DFT results

Nb2Co3Ga [P63/mmc]
functional: r²SCAN
root mean square Fermi velocity: 2.45 10⁵ m/s
ω<sub>p</sub>,a: 2.35 eV
b-axis plasma frequency: 2.35 eV
ħω_p,c: 3.60 eV

NaBrO3 [P213, #198]
functional: r²SCAN
largest component of the Pockels tensor: 1.35 pm/V
largest EO figure of merit n³r: 5.88 pm/V
maximum electro-optic figure of merit n³r/ε (ε along the field): 1.01 pm/V
refractive index n: 1.634
measured: refractive index = 1.6168 (cubic, at 589 nm)

Al<sub>5</sub>BNP<sub>3</sub>As<sub>2</sub> [Pm, No. 6], +1% biaxial strain in the (100) plane
functional: GGA-PBEsol
atomic volume: 17.8 Å^3/atom

Mg<sub>5</sub>Pd<sub>2</sub>Ga<sub>5</sub> [C2/m, No. 12]
functional: r²SCAN
G-modulus: 35.1 GPa
Young's modulus E: 90.5 GPa
lateral contraction ratio ν: 0.29
crystal density: 5.24 g/cc
B: 68.9 GPa
elastic anisotropy (universal index): 0.86

Tl<sub>2</sub>CaPaTe<sub>4</sub> [P2/m, No. 10]
functional: r2SCAN+rVV10 shifted to the HSE06 gap
calculated offset of the absorption onset above the band gap: 0.02 eV
direct absorption onset at α = 10 μm⁻¹: 1.15 eV
α<sub>dir</sub>(589 nm): 0.92 per μm
ideal solar cell efficiency η (thickness L = 0.5 μm, direct absorption): 26.7 %

LaTmS<sub>3</sub> [P2<sub>1</sub>/m, No. 11]
functional: r²SCAN
m<sub>h</sub> at 17° to the (100) plane normal: 0.44 m_0
effective hole mass parallel to b: 1.1 m_0
effective hole mass along a direction tilted 17° from the c axis: 1.6 m_0

Mo<sub>11</sub>CoSi<sub>24</sub> [P1, No. 1]
functional: r²SCAN
crystal density: 6.24 g/cc
formation energy with respect to competing phases: 92 meV per atom
atomization energy per atom: 5.34 eV/atom

MnPd<sub>2</sub>Cu [I4/mmm, No. 139]
functional: r²SCAN
G-modulus: 50.5 GPa
Young's modulus E: 137 GPa
lateral contraction ratio ν: 0.35
crystal density: 9.79 g/cc
B: 154 GPa
elastic anisotropy (universal index): 3.5